DFT results

1. 1L-GeH/1L-BiTeI: r2SCAN+rVV10 (remark: unreliable, as it has next to no gap) binding energy 7.32 meV/Å²
2. 1L-WSeTe/1L-HfSe₂: r2SCAN+rVV10 (remark: unreliable, as it has next to no gap) binding energy 15.9 meV/Å², spacing 3.69 Å
3. Mo0.5W0.5S2 on MoTe2: r2SCAN+rVV10 binding energy 17.5 meV/Å², spacing 3.65 Å, interface dipole 0.0906 eV
4. InOBr on SiH: r2SCAN+rVV10 binding energy 6.91 meV/Å², spacing 2.77 Å, interface dipole -0.0114 eV
5. 1L-HfSSe/1L-MoSeTe: r2SCAN+rVV10 (remark: unreliable, as it has next to no gap) binding energy 15.83 meV/Å², spacing 3.673 Å, interface dipole 0.156 eV
6. 1L-Sb₂Te₃/1L-BiOBr: r2SCAN+rVV10 binding energy 12.2 meV/Å², spacing 3.59 Å, interface dipole 0.0362 eV
7. 1L-PbI₂/1L-BiOI: r2SCAN+rVV10 binding energy 9.38 meV/Å², spacing 3.77 Å